Computed values

We ran r2SCAN on trigonal magnesium arsenide and found that its magnetic moment is 0.00 μB/formula unit.
When TiVO4 in Cmmm is calculated with PBE+U, the magnetic moment is 1.00 μB/formula unit.